r2SCAN predicts that MnN2Rb (Fd-3m, no. 227) has a total magnetic moment of 0.00 μB/formula unit.

PBEsol predicts that CsCl-type HgMn (Pm-3m, no. 221) has a total spin moment of 0.00 μB per formula unit.

r2SCAN gives As3CsMn2Zn2 (P4mm, no. 99) a total magnetic moment of 0.00 μB per formula unit.

r2SCAN predicts that AgAl2Co (P4/mmm, no. 123) (remark: other calculations of this phase find no net moment) has a net moment of 0.62 μB/formula unit.